Computed values

r2SCAN+rVV10 predicts that monoclinic Ba$_{6}$Bi$_{2}$AsSe (No. 14) has an energy above hull (E$_{hull}$) of 79 meV atom⁻¹, a cohesive energy E$_{c}$ of 3.79 eV per atom, a DOS at E$_{F}$ of 0.35 per eV per atom, a bare Sommerfeld coefficient of 8.3 mJ/(mol K²), a theoretical density of 5.29 g/cm³ and a DFT+SOC formation energy of -1.366 eV per atom.
PBEsol+DMFT gives rhombohedral Sc-Ni-Cu compound Sc$_{2}$Ni$_{3}$Cu$_{3}$ (No. 155) a γ of 14.616 mJ/(mol K²).
DFT-r2SCAN gives LaSiP3 (P21/c) a 50 K vibrational entropy of 12.0 J/(mol K), a 100 K vibrational entropy of 40.0 J/(mol K), a 200 K vibrational entropy of 92.5 J/(mol K), a 298 K vibrational entropy of 132.5 J/(mol K), a 600 K vibrational entropy of 213.0 J/(mol K) and a 1000 K vibrational entropy of 275.0 J/(mol K).
DFT-r2SCAN predicts that orthorhombic La-Co-Al compound LaCoAl$_{3}$ (No. 62) has an energy above hull (E$_{hull}$) of 81 meV atom⁻¹, a cohesive energy E$_{c}$ of 4.35 eV per atom, a DOS at E$_{F}$ of 0.56 per eV per atom, a bare Sommerfeld coefficient of 6.55 mJ/(mol K²) and a theoretical density of 4.99 g/cm³.
PBEsol+DMFT gives Hf2Ti2Fe3Ir (P4mm) (2 + 2 superlattice) a γ of 23.016 mJ/(mol K²).
PBEsol+DMFT predicts that tetragonal TaTiSi$_{2}$As$_{2}$ (No. 99) has a γ of 4.314 mJ/(mol K²).
PBEsol+DMFT predicts that the (110) Heusler ScNi$_{2}$Al surface (4.2 Å film) has a γ of 6.784 mJ/(mol K²).
PBEsol+DMFT gives rhombohedral V-Mo compound V$_{2}$Mo$_{3}$ (No. 166) a γ of 8.735 mJ/(mol K²).
DFT-r2SCAN gives tetragonal Hf-Ta-Fe compound Hf$_{4}$TaFe$_{5}$ (No. 123) an energy above hull (E$_{hull}$) of 77 meV atom⁻¹, a cohesive energy E$_{c}$ of 5.79 eV per atom, a DOS at E$_{F}$ of 0.41 per eV per atom, a bare Sommerfeld coefficient of 9.6 mJ/(mol K²), a theoretical density of 12.82 g/cm³ and a DFT+SOC formation energy of -0.129 eV per atom.
PBEsol+DMFT gives hexagonal Pd-Al compound Pd$_{3}$Al (No. 194) a γ of 2.812 mJ/(mol K²).
DFT-r2SCAN predicts that tetragonal ordered ZrPdCuIn$_{0.5}$Al$_{0.5}$ (No. 115) has an energy above hull (E$_{hull}$) of 10 meV atom⁻¹, a cohesive energy E$_{c}$ of 4.75 eV per atom, a DOS at E$_{F}$ of 0.37 per eV per atom, a bare Sommerfeld coefficient of 3.52 mJ/(mol K²) and a theoretical density of 8.38 g/cm³.
r2SCAN+rVV10, harmonic, at constant volume predicts that orthorhombic Ag$_{2}$SnTeS$_{2}$ (No. 36) has a harmonic heat capacity C$_{V}$ at 298 K (r2SCAN) of 141.6 J/(mol K).
DFT-r2SCAN predicts that orthorhombic strontium nickel germanide Sr$_{2}$NiGe$_{3}$ (No. 69) has an energy above hull (E$_{hull}$) of 0.0 meV atom⁻¹, a cohesive energy E$_{c}$ of 3.93 eV per atom, a DOS at E$_{F}$ of 0.42 per eV per atom, a bare Sommerfeld coefficient of 5.94 mJ/(mol K²) and a theoretical density of 5.31 g/cm³.
DFT-r2SCAN gives rhombohedral magnesium chromium sulfide MgCr$_{4}$S$_{8}$ (No. 166) an energy above hull (E$_{hull}$) of 96 meV atom⁻¹, a cohesive energy E$_{c}$ of 4.00 eV per atom, a DOS at E$_{F}$ of 0.33 per eV per atom, a bare Sommerfeld coefficient of 10.1 mJ/(mol K²) and a theoretical density of 3.41 g/cm³.
DFT-r2SCAN gives monoclinic zirconium nitride Zr$_{6}$N$_{5}$ (No. 12) an energy above hull (E$_{hull}$) of 0.0 meV atom⁻¹, a cohesive energy E$_{c}$ of 7.08 eV per atom, a DOS at E$_{F}$ of 0.38 per eV per atom, a bare Sommerfeld coefficient of 9.8 mJ/(mol K²) and a theoretical density of 7.06 g/cm³.
DFT-r2SCAN predicts that triclinic strontium palladium oxide Sr$_{3}$Pd$_{16}$O$_{32}$ (No. 2) has an energy above hull (E$_{hull}$) of 15 meV atom⁻¹, a cohesive energy E$_{c}$ of 3.99 eV per atom, a DOS at E$_{F}$ of 0.28 per eV per atom, a bare Sommerfeld coefficient of 33.1 mJ/(mol K²) and a theoretical density of 6.73 g/cm³.
DFT-r2SCAN gives Au8GaSb2 (C2/m) an energy above hull (E$_{hull}$) of 69 meV atom⁻¹, a cohesive energy E$_{c}$ of 3.20 eV per atom, a DOS at E$_{F}$ of 0.36 per eV per atom, a bare Sommerfeld coefficient of 9.2 mJ/(mol K²), a theoretical density of 13.76 g/cm³ and a DFT+SOC formation energy of 0.008 eV per atom.
PBEsol+DMFT predicts that orthorhombic Ca$_{2}$Co$_{2}$SiN (No. 71) (-1.5% biaxial strain in the (010) plane, other dimensions held) has a γ of 10.872 mJ/(mol K²).
PBEsol+DMFT predicts that tetragonal Pt-Rh-Co compound PtRhCo$_{8}$ (No. 83) (+3% biaxial strain in the (001) plane) has a γ of 189.5 mJ/(mol K²).
r2SCAN+rVV10 predicts that tetragonal Sr-Ni-Bi compound Sr$_{4}$Ni$_{3}$Bi$_{8}$ (No. 115) has an energy above hull (E$_{hull}$) of 94 meV atom⁻¹, a cohesive energy E$_{c}$ of 3.35 eV per atom, a DOS at E$_{F}$ of 0.60 per eV per atom, a bare Sommerfeld coefficient of 21.3 mJ/(mol K²), a theoretical density of 8.41 g/cm³ and a DFT+SOC formation energy of -0.481 eV per atom.
DFT-r2SCAN predicts that La2Ir3Al (R-3m) has an energy above hull (E$_{hull}$) of 13 meV atom⁻¹, a cohesive energy E$_{c}$ of 6.34 eV per atom, a DOS at E$_{F}$ of 0.34 per eV per atom, a bare Sommerfeld coefficient of 4.86 mJ/(mol K²), a theoretical density of 12.72 g/cm³ and a DFT+SOC formation energy of -0.848 eV per atom.
DFT-r2SCAN gives tetragonal calcium cadmium fluoride CaCdF$_{4}$ (No. 123) an average linear thermal expansion coefficient at 300 K of 16.05 10⁻⁶/K, a Grüneisen γ(300 K) of 1.796, a C$_{p}$(300 K) of 135.30 J/(mol K) and an entropy (298.15 K) of 147.00 J/(mol K).
DFT-r2SCAN predicts that orthorhombic Ca-Pt-Au compound CaPt$_{2}$Au$_{10}$ (No. 69) has an energy above hull (E$_{hull}$) of 38 meV atom⁻¹, a cohesive energy E$_{c}$ of 3.87 eV per atom, a DOS at E$_{F}$ of 0.26 per eV per atom, a bare Sommerfeld coefficient of 7.9 mJ/(mol K²), a theoretical density of 16.31 g/cm³ and a DFT+SOC formation energy of -0.200 eV per atom.
DFT-r2SCAN gives orthorhombic calcium indate (CaIn2O4) (No. 63) a 50 K vibrational entropy of 8.4 J/(mol K), a 100 K vibrational entropy of 35.0 J/(mol K), a 200 K vibrational entropy of 95.9 J/(mol K), a 298 K vibrational entropy of 148.4 J/(mol K), a 600 K vibrational entropy of 256.9 J/(mol K) and a 1000 K vibrational entropy of 343.0 J/(mol K).